When BiLaO2Br2 in P4mm is calculated with GGA-PBEsol, the conventional cell volume is 123.3 Å³ and the number of atoms in the cell is 6. We ran r²SCAN on the K-Mg-Pb compound K2MgPb in P4/nmm and found that its conventional cell volume (Z = 2) is 351.5 Å³. When CsLiZnTe2 in I-4m2 is calculated with r²SCAN, the conventional cell volume is 316.6 Å³ and the number of atoms in the cell is 10. When the barium tin titanium oxide Ba2SnTiO6 in Fm-3m is calculated with SevenNet-l3i5+D3(BJ) (machine-learned potential), the conventional cell volume is 545.1 Å³ and the number of atoms in the cell is 40. We ran r²SCAN on CdRbClF2 in P4mm and found that its conventional cell volume (5 atoms) is 113.2 Å³ and its volume per atom is 22.65 Å³. We ran GGA-PBE on the sodium lithium germanide NaLiGe2 in C2/c and found that its conventional cell volume is 430.2 Å³ and its number of formula units Z is 4. We ran r²SCAN on the Hf-Rh-Al compound HfRhAl in Pnma and found that its conventional cell volume is 201.8 Å³ and its number of atoms in the cell is 12. When NaCsSeF6 in P312 is calculated with PET-MAD-S 1.6+D3(BJ) (machine-learned potential), the conventional cell volume is 178.6 Å³ and the number of atoms in the cell is 9. We ran GGA-PBEsol on the Mg-Sc-Ni compound MgSc3Ni2 in P4/mmm and found that its conventional cell volume (Z = 1) is 107.2 Å³ and its volume per atom is 17.87 Å³. When CeB2C in R-3m is calculated with r²SCAN, the conventional cell volume (hexagonal axes) is 428.8 Å³, the number of formula units Z is 9 and the volume per atom is 11.91 Å³. We ran PET-OMAD-S (machine-learned potential) on CuZrSiP in P4/nmm and found that its conventional cell volume (Z = 2) is 118.5 Å³. We ran HSE on GaCdZnLiSe4 in I-4 and found that its conventional cell volume (Z = 2) is 394.8 Å³. We ran PET-MAD-S 1.6+D3(BJ) (machine-learned potential) on Sn3TiS2Se6 in P3m1 and found that its conventional cell volume (Z = 1) is 292.2 Å³ and its volume per atom is 24.35 Å³. When ZnSi3P2 in I-4m2 is calculated with HSEsol, the conventional cell volume (12 atoms) is 229.4 Å³ and the volume per atom is 19.12 Å³. When gamma-NiZrH3 is calculated with r²SCAN, the conventional cell volume is 157.6 Å³ and the number of atoms in the cell is 20. When Sn3GeSi2N8 in Pm is calculated with PET-MAD-S 1.6 (machine-learned potential), the conventional cell volume (14 atoms) is 187.4 Å³. We ran r²SCAN on the V-Ir-Al compound VIr3Al2 in P4/mmm and found that its conventional cell volume (Z = 1) is 81.36 Å³. When ordered In0.25Ga0.75As in P3m1 is calculated with r²SCAN, the conventional cell volume is 193.2 Å³ and the number of atoms in the cell is 8. When the Li-Ti-Al compound LiTi2Al in Fm-3m is calculated with GGA-PBE, the conventional cell volume (16 atoms) is 256.5 Å³. We ran N12 on In6PN2Sb3 in Cm and found that its conventional cell volume (24 atoms) is 625.5 Å³ and its volume per atom is 26.06 Å³. We ran PET-OMat-S+D3(BJ) (machine-learned potential) on ordered InAs0.875Sb0.125 in P-4m2 and found that its conventional cell volume is 469.8 Å³ and its number of atoms in the cell is 16. We ran r²SCAN on BaSm2FeS5 in I4/mcm and found that its conventional cell volume is 820.1 Å³ and its number of atoms in the cell is 36. We ran HISS on TiSiC2 in P-4m2 and found that its conventional cell volume is 46.10 Å³ and its number of atoms in the cell is 4. We ran r2SCAN+rVV10 on Tl3TmY2S6 in C2/m and found that its conventional cell volume (Z = 2) is 611.5 Å³.